First-principles data

crystal & symmetry & system & theory & remark & result \\
\hline
Ag₂SbTe₅ & P-1, no. 2 & - & r²SCAN+rVV10 & metallic, and in good metals electrons carry most of the heat & bulk/shear modulus ratio 3.90; longitudinal sound velocity 3.26 km s⁻¹; transverse speed of sound 1.42 km s⁻¹; mean sound velocity v_m 1.61 km s⁻¹; Debye characteristic temperature 156 K; minimum phonon thermal conductivity 0.36 W m-1 K-1 \\
TaTiN₂ & Cmc2₁, no. 36 & - & PET-OMat-S (machine-learned potential) & - & lowest zone-center optical phonon frequency (negative if imaginary) 174.4 cm⁻¹ \\
LiCm₂OsO₆ & P2₁/c, no. 14 & 189Os Mössbauer spectrum & r²SCAN & - & Os IS (vs. 189Ir source) -0.14 mm/s \\
Sr4Cu & Pm-3m & - & r²SCAN & - & net magnetization 0.03 μ_B/atom \\
Mg3Bi & I4/mmm & - & r²SCAN & - & reflectivity for light of wavelength 450 nm 66 %; reflectivity for light of wavelength 550 nm 73 %; reflectivity for light of wavelength 633 nm 70 %; reflectivity for light of wavelength 650 nm 70 % \\
MgMoO₄ & C2/c, no. 15 & electrons & HSE06 + spin-orbit coupling & - & Seebeck coefficient at 600 K and a carrier concentration of 1e+18 cm⁻³ -697 uV/K; Seebeck coefficient at 600 K and a carrier concentration of 1e+19 cm⁻³ -499 uV/K; Seebeck coefficient at 600 K and a carrier concentration of 1e+20 cm⁻³ -303 uV/K; Seebeck coefficient at 600 K and a carrier concentration of 1e+21 cm⁻³ -123 uV/K \\
Cs₂Zn(SO₄)₂·6H₂O & P2₁/c, no. 14 & - & r²SCAN & - & 44 component of the elastic stiffness tensor in Voigt notation 8.5 GPa; 55 component of the elastic stiffness tensor in Voigt notation 14.1 GPa; 66 component of the elastic stiffness tensor in Voigt notation 5.4 GPa; 15 component of the elastic stiffness tensor in Voigt notation -6.6 GPa; 25 component of the elastic stiffness tensor in Voigt notation 0.6 GPa; 35 component of the elastic stiffness tensor in Voigt notation -4.2 GPa \\
Rh(111) bonded to TaSi₂(0001) (C40 structure) & - & - & r²SCAN+rVV10 & this method failed its lab check & work of separation 5.40 J/m^2; work of adhesion W_ad (at most 2γ_metal) 5.34 J/m^2; contact angle 0 degrees \\